At the r²SCAN level, SrEuCu$_2$Sn$_4$ (space group Amm2) shows a density of electronic states at ε$_F$ of 0.36 per eV per atom.

At the r²SCAN level, MnN (space group Pmmn) shows a density of electronic states at ε$_F$ of 0.35 per eV per atom.

At the r²SCAN level, MnIr$_2$Ga$_8$ (space group C2/m) shows a density of electronic states at ε$_F$ of 0.24 per eV per atom.

According to r²SCAN, BaMgAg$_4$In$_2$ (space group R$\bar{3}$m) has a density of electronic states at ε$_F$ of 0.46 per eV per atom.